{"formula": "Rh₃ScLa₂As₄", "sg": "P-4m2", "xc": "DFT (r2SCAN)", "partial DOS of La 5d states at EF per eV and La atom": 0.33, "partial DOS of La 4f states at EF per eV and La atom": 0.089, "partial DOS of Sc 3d states at EF per eV and Sc atom": 0.62, "partial DOS of Rh 4d states at EF per eV and Rh atom": 0.50, "partial DOS of As 4s states at EF per eV and As atom": 0.030, "partial DOS of As 4p states at EF per eV and As atom": 0.23}
{"formula": "aluminum monosulfide (AlS)", "sg": "R-3m", "xc": "r2SCAN+rVV10", "B/G": 1.67, "longitudinal speed of sound [km s⁻¹]": 5.31, "transverse sound velocity [km s⁻¹]": 3.06, "Debye velocity [km s⁻¹]": 3.40, "Debye temp. [K]": 362, "minimum phonon thermal conductivity [W/(m K)]": 0.81}
{"formula": "Pt2AuAl", "sg": "P4/mmm", "xc": "hybrid DFT (HSE06)", "computed bandgap energy [eV]": 0.0}
{"formula": "OsK₂F₆", "sg": "P-3m1", "xc": "DFT (r2SCAN)", "formation energy from the elements [eV/atom]": -2.5}
{"formula": "Ca3ZnAl", "sg": "Cmcm", "xc": "DFT (r2SCAN)", "Ca–Al nearest-neighbor distance [Å]": 3.17, "Ca–Zn nearest-neighbor distance [Å]": 3.18}
{"formula": "TiMo(PO4)3", "sg": "R3c", "xc": "hybrid DFT (HSE06)", "size of the largest magnetic moment inside any molybdenum atomic sphere [μ_B]": 0.54}
{"formula": "ZrF4·3H2O", "sg": "P-1", "xc": "r2SCAN+rVV10", "average Bader volume per Zr atom [Å^3]": 9.4, "average Bader volume per O atom [Å^3]": 15.7, "average Bader volume per H atom [Å^3]": 1.5, "average Bader volume per F atom [Å^3]": 14.7}
{"formula": "Cr₂Nb₂C₃", "sg": "R-3m", "xc": "DFT (r2SCAN)", "formation energy from the elements [eV/atom]": -0.3}
{"formula": "CuLuS₂", "sg": "P3m1", "xc": "r2SCAN with spin–orbit coupling", "undoped a-axis Seebeck coefficient at 900 K [μV/K]": -327, "undoped c-axis Seebeck coefficient at 900 K [μV/K]": 727}
{"formula": "Ag₂Te₃S", "sg": "Cc", "xc": "r2SCAN+rVV10", "energy above the convex hull [meV per atom]": 50, "cohesive energy per atom [eV/atom]": 2.83, "density [g cm⁻³]": 6.69, "formation energy E_f calculated with spin–orbit coupling (SOC) [eV/atom]": 0.000}
{"formula": "barium manganese fluoride (BaMnF₄)", "sg": "Cmc2₁", "xc": "HSEsol", "formation energy from the elements [eV/atom]": -3.5}
{"formula": "cubic CdSe(110) with a Co₂Si(001) overlayer", "xc": "r2SCAN+rVV10 with HSE06 band edges", "remark": "this method failed a lab check: a barrier's change between two metals on one substrate", "n-type Schottky barrier height [eV]": -0.27, "p-type Schottky barrier height [eV]": 1.66}
{"formula": "Sn₄PtNi₃La₂", "sg": "P-4m2", "xc": "DFT (r2SCAN)", "density [g cm⁻³]": 8.93}
{"formula": "Al₅Mn₂NaO₁₂", "sg": "Pbam", "xc": "r2SCAN+U", "largest local spin moment inside an integration sphere [μ_B]": 2.52, "energy by which the best altermagnetic configuration is favored over the best non-altermagnetic one [meV per magnetic atom]": -2.0}
{"formula": "CrAuF₆", "sg": "R-3", "xc": "r2SCAN+U", "energy above the convex hull [meV per atom]": 80, "density [g cm⁻³]": 6.02, "formation energy E_f calculated with spin–orbit coupling (SOC) [eV/atom]": -2.036}
{"formula": "BaIrNiSi2", "sg": "I-4m2", "case": "Co substituting for Ni, 1 in 5", "xc": "PET-OMat-S (machine-learned potential)", "substitutional energy [eV]": -0.1}
{"formula": "sulvanite-type Cu3TaS4", "sg": "P-43m", "case": "W on Ta's site", "xc": "r2SCAN with HSE06 band edges", "charge-state transition level (0/+) referenced to the VBM [eV]": 1.82, "charge-state transition level (0/+) under the CBM [eV]": 1.09, "charge-state transition level (-/0) referenced to the VBM [eV]": 2.66, "charge-state transition level (-/0) under the CBM [eV]": 0.26}
{"formula": "Sn₂BaS₃", "sg": "Pm", "xc": "hybrid DFT (HSE06)", "computed bandgap energy [eV]": 1.2}
{"formula": "scheelite-type BaMoO4", "sg": "I41/a", "xc": "r2SCAN0", "effective isotropic shear modulus μ [GPa]": 27.2, "Young's modulus (isotropic average) [GPa]": 71.8, "ν_iso": 0.318, "single-crystal elastic constant C11 [GPa]": 102, "single-crystal elastic constant C12 [GPa]": 58.1, "single-crystal elastic constant C13 [GPa]": 46.1}
{"formula": "copper indium telluride (CuInTe₂)", "sg": "R3m", "xc": "DFT-PBEsol", "formation energy from the elements [eV/atom]": -0.2, "observed": "CuInTe2 (I-42d): formation enthalpy = -107.1 kJ/mol"}
{"formula": "SnGe₃O₄", "sg": "P1", "xc": "DFT (LDA)", "lowest zone-center optical phonon frequency (negative if imaginary) [cm-1]": 93.33}
{"formula": "cubic gallium(III) arsenide", "case": "missing Ga atom neighboring an interstitial Li atom (V_Ga–Liᵢ)", "xc": "hybrid DFT (HSE06)", "remark": "the atom fills the vacancy; v_Ga can rearrange into a lower defect", "pair binding energy (Fermi energy at the valence band edge, positive means attraction) [eV]": 0.86, "pair binding energy (Fermi energy at mid-gap, positive means attraction) [eV]": 2.27, "pair binding energy (Fermi energy at the conduction band edge, positive means attraction) [eV]": 2.29, "pair binding energy (neutral defects, positive means attraction) [eV]": 2.21}
{"formula": "Ga2O3", "sg": "C2/m", "xc": "PET-OMat-S (machine-learned potential)", "lowest zone-center optical phonon frequency (negative if imaginary) [cm-1]": 49.02}
{"formula": "barium metasilicate (BaSiO₃)", "sg": "P2₁/c", "xc": "DFT (r2SCAN)", "average electron effective mass [mₑ]": 0.45}
{"formula": "SnSi₃O₈", "sg": "Pmmm", "xc": "DFT-PBEsol", "cell volume per atom [Å³/atom]": 9}
{"formula": "InZnLaS₃", "sg": "Pnma", "case": "300 K", "xc": "DFT (r2SCAN)", "cutoff frequency for 50% of the phonon heat transport in 100 nm grains [cm-1]": 42, "cutoff frequency for 90% of the phonon heat transport in 100 nm grains [cm-1]": 150}
{"formula": "MgNi5Al4", "sg": "P4/mmm", "xc": "DFT (r2SCAN)", "partial DOS of Ni 3d states at EF per eV and Ni atom": 0.54, "partial DOS of Al 3p states at EF per eV and Al atom": 0.26}
{"formula": "N2S3O", "sg": "Cc", "xc": "HSE06+D3(BJ)", "lowest zone-center optical phonon frequency (negative if imaginary) [cm-1]": 61.19}
{"formula": "molybdenum dibromide dioxide (MoO₂Br₂)", "sg": "Cc", "xc": "r2SCAN with spin–orbit coupling", "remark": "The undoped crystal's own electrons and holes change the coefficient by 10 μV/K or more up to 10¹⁸ per cm³ at 900 K, and the second set's often at heavier doping and lower temperature too. Those values hang on the gap, and on giving electrons and holes the same relaxation time. r2SCAN usually makes a gap too narrow. HSE06 gives these bands a gap of 1.98 eV", "intrinsic conductivity per unit relaxation time (σ/τ) at T = 900 K [×10¹⁸ per Ω m s]": 0.0019}
{"formula": "non-crystalline Hf₀.₃₃₃₃O₀.₆₆₆₇", "case": "Si-on-O substitution (Si_O)", "xc": "hybrid DFT (HSE06)", "remark": "this method failed its lab check; a learned potential made the glass", "standard deviation of the (+2/+1) charge transition level above the VBM across sites [eV]": 0.27, "standard deviation of the (+1/0) charge transition level above the VBM across sites [eV]": 0.24, "standard deviation of the (0/-1) charge transition level above the VBM across sites [eV]": 0.12, "standard deviation of the (-1/-2) charge transition level above the VBM across sites [eV]": 0.56, "standard deviation of the (+2/0) charge transition level above the VBM across sites [eV]": 0.20, "standard deviation of the (0/-2) charge transition level above the VBM across sites [eV]": 0.29}
{"formula": "lithium nickelate (LiNiO₂)", "sg": "C2/m", "xc": "r2SCAN+U", "B/G": 1.64, "longitudinal speed of sound [km s⁻¹]": 7.14, "transverse sound velocity [km s⁻¹]": 4.14, "Debye velocity [km s⁻¹]": 4.59, "Debye temp. [K]": 673, "minimum phonon thermal conductivity [W/(m K)]": 2.1}
{"formula": "Cr₄MoSc", "sg": "F-43m", "xc": "DFT (r2SCAN)", "11 component of the elastic stiffness tensor in Voigt notation [GPa]": 303, "12 component of the elastic stiffness tensor in Voigt notation [GPa]": 173, "44 component of the elastic stiffness tensor in Voigt notation [GPa]": 86.4}